Simulation summary

formula; space group; theory; width of each of Ce³⁺'s two emission bands at 300 K [meV]
Gd3LuMgSi3O13; P63; a calculation of Ce³⁺'s light (r2SCAN+U ΔSCF and a learned potential's force constants); 272